Computed values

Formula & Symmetry & Case & Theory & Density of states mass of all valleys at 300 K [m_e] & Effective density of states at 300 K [×10¹⁹ per cm³] & Modelled Seebeck coefficient at 1e18 per cm3 at 300 K [μV/K] & Modelled highest power factor at 300 K [μW/(cm K²)] & Electronic permittivity & Static permittivity \\
\hline
α-AlF3 & R-3c & negative charge carriers (e⁻) & PBEsol on HSE06 bands & 0.54 & 1.0 & -360 & 2.7 & 1.90 & 4.7 \\